| formula | symmetry | functional | permittivity at 633 nm (ε1) | permittivity at 633 nm (ε2) |
|---|---|---|---|---|
| AlZnPd2La | P4/nmm, no. 129 | r2SCAN | -6.1 | 14 |
| Ag2Mg2Y | P-3m1, no. 164 | r2SCAN | -4.9 | 15 |
| Cu5PtPd6 | Cmmm, no. 65 | r2SCAN | -13 | 18 |
| RhCoZrSc | F-43m, no. 216 | r2SCAN | 2.6 | 21 |
| CeRuPO | P4/nmm | r2SCAN | 2.9 | 12 |
| Sc8C3OS4 | R-3m, no. 166 | r2SCAN | 9.7 | 3.5 |
| Mg3Au2Ge | P4/mmm | r2SCAN | -29 | 9.2 |
| ScHf2Ir4Zn | R-3m | r2SCAN | 0.78 | 13 |
| SnPt6Te2 | I4mm, no. 107 | r2SCAN | 2.8 | 32 |
| Pt3ScLa2Si4 | P-4m2, no. 115 | r2SCAN | 0.39 | 16 |
| Mo3Co2N | P4132 | r2SCAN | 0.68 | 38 |
| Bi3Pt4Sr2Sb | P-4m2, no. 115 | r2SCAN+rVV10 | -3.4 | 16 |